Calculated properties

Calculations on CsZr8W44Bi8 (space group P4/mmm) with GGA-PBEsol yield a cell volume V (61 atoms) of 1233 Å³ and a volume per atom of 20.22 Å³.
With r²SCAN, we obtain for SrTiSn2O6 (space group P4mm) a volume of the conventional unit cell (Z = 1) of 129.5 Å³.
With r²SCAN, we obtain for Ni3PdCu2Sn2 (space group Pn-3m) a cell volume of 219.2 Å³ and a number of atoms in the cell of 16.
With r2SCAN+U+rVV10, we obtain for CuCrO4 (space group P21) a cell volume V (Z = 4) of 275.3 Å³.
Calculations on Fe2NiPt (space group P4/mmm) with MACE-MPA-0 (machine-learned potential) yield a conventional cell volume (Z = 1) of 51.28 Å³.
Calculations on TiNi4Pt (space group F-43m) with GGA-PBEsol yield a unit cell volume (Z = 4) of 283.0 Å³.
Calculations on RuRh7 (space group Fm-3m) with r²SCAN yield a cell volume V (Z = 4) of 438.1 Å³.
With r²SCAN, we obtain for Nb16V15O76(AsO4) (space group Cm) a volume of the unit cell of 3685 Å³ and a number of formula units Z of 2.
With GGA-PBEsol, we obtain for BaSrH2Br4 (space group Pm) a unit-cell volume of 217.3 Å³ and a number of formula units Z of 1.
With r²SCAN, we obtain for La2FeNiO6 (space group R-3) (remark: doubtful: the run may have ended in a false, metastable or unconverged electronic or spin state) a cell volume (hexagonal axes) of 342.5 Å³ and a number of formula units Z of 3.
Calculations on Cs9Ni8O17 (space group P-1) with r²SCAN yield a unit cell volume (Z = 2) of 1525 Å³ and a volume per atom of 22.43 Å³.
Calculations on CsLiCd5O6 (space group Cm) with r²SCAN yield a volume of the unit cell of 887.6 Å³ and a number of atoms in the cell of 52.
With MACE-MPA-0 (machine-learned potential), we obtain for NbZrWN3 (space group I4mm) a volume of the unit cell (Z = 2) of 137.2 Å³.
Calculations on SnTi2O (space group Cmmm) with MACE-MPA-0 (machine-learned potential) yield a conventional cell volume (8 atoms) of 129.8 Å³.
Calculations on calcium titanate (space group Imma) with GGA-PBEsol yield a cell volume of 221.4 Å³ and a number of formula units Z of 4.
With GGA-PBEsol, we obtain for SiSn (space group R-3m) a conventional cell volume (hexagonal axes) of 322.3 Å³ and a number of formula units Z of 6.